First-principles data

PBEsol gives CoMgO2 (space group R-3m) a unit cell volume (hexagonal axes) of 110.1 Å³ and a number of atoms in the cell of 12.
PBEsol predicts that PbMg2Si (space group P63/mmc) has a unit cell volume (8 atoms) of 195.2 Å³ and a volume per atom of 24.40 Å³.
r2SCAN gives Al5B2P2N5 (space group R3m) a unit-cell volume (hexagonal axes, 42 atoms) of 464.3 Å³ and a volume per atom of 11.06 Å³.
rev-vdW-DF2 predicts that GaScN2 (space group P3m1) has a cell volume V of 52.42 Å³, a number of formula units Z of 1 and a volume per atom of 13.11 Å³.
PBEsol predicts that Zn4Cd3SSe6 (space group Cm) has a unit-cell volume of 678.4 Å³ and a number of atoms in the cell of 28.
optB86b-vdW predicts that DyClF2 (space group Cmcm) has a conventional cell volume (16 atoms) of 248.5 Å³.
PBE+U predicts that MnKOF3 (space group Pbam) has a unit cell volume (Z = 4) of 360.5 Å³.
rSCAN gives TiNiSi (space group F-43m) a unit cell volume (Z = 4) of 169.9 Å³.